ordered CsCeTe0.5S1.5 (P3m1, No. 156) was studied in r2SCAN+rVV10, where its density of states effective mass for electrons equals 1.7 m_0, its effective DOS N_c (T = 300 K) equals 5.6e+19 per cm³, its separation between the lowest conduction band and the next one of the same spin equals 0.03 eV, its absolute energy difference between the majority- and minority-spin conduction band edges equals 0.14 eV, its effective mass of a hole (m*_h) equals 40 m_0 and its valence-band density-of-states effective mass equals 13 m_0.

A neutral vacant Al site (Va(Al)) in Fe2AlB2 (Cmmm, No. 65) (Al-rich) was studied in r²SCAN, where its energy of formation with atoms fixed at their unrelaxed positions equals 2.97 eV.

The (103) face of Magnéli phase V7O13 (terminated by 2 O over O, O and O) was studied in r²SCAN, where its E_vac − E_F equals 5.3 eV.

Within r²SCAN, the (11-20) face of Ni2In-type Zr2Al (terminated by Zr2Al over Zr2Al) is found to have a mean in-plane tensile surface stress of 1.5 N/m.

Within r²SCAN, Ba2CuAu3Al4 (P-4m2, No. 115) is found to have a plasma frequency ω_p of 4.09 eV, a root-mean-square Fermi velocity of 4.79 ×10⁵ m/s, a ρ·λ of 16.1 ×10⁻¹⁶ Ω m², a lowest free-carrier plasma energy of 3.28 eV, a maximum Drude plasma frequency of 4.44 eV and a figure of merit ρλ along the optimal transport axis of 13.0 ×10⁻¹⁶ Ω m².

Ni2PdSn4 (R-3m) was studied in r²SCAN, where its mean atomic volume equals 19 A^3/atom.

Within HSE, Ba4GdPt3O12 (C2/m, No. 12) is found to have a theoretical band gap in one spin channel of 3.88 eV.

Cu2Te2O5Cl2 (P-4, No. 81) was studied in r2SCAN+U, where its average Bader volume of Cu equals 11.2 Å³, its average Bader volume of Te equals 18.7 Å³, its average Bader volume of Cl equals 30.0 Å³ and its average Bader volume of O equals 13.4 Å³.

SrAg2S2 (P-3m1, No. 164) was studied in r²SCAN, where its mean on-site force constant Φ_ii of Ag equals 33 N/m, its mean on-site force constant Φ_ii of Sr equals 81 N/m and its mean on-site force constant Φ_ii of S equals 87 N/m.

O vacancy migration in Cs2UO4 (caesium uranate) (I4/mmm, No. 139) (ion charge: -2, path: the easiest) was studied in r2SCAN on a learned potential's paths, where its diffusion energy barrier equals 0.76 eV.

CuBi3O6 (P2/m, No. 10) was studied in PBEsol+U (remark: doubtful), where its reciprocal of the direction-averaged inverse hole effective mass equals 2.094 m_0.

Within BEEF-vdW, ZrOsGa (P-62m, No. 189) is found to have a ΔH_f of -0.5 eV per atom.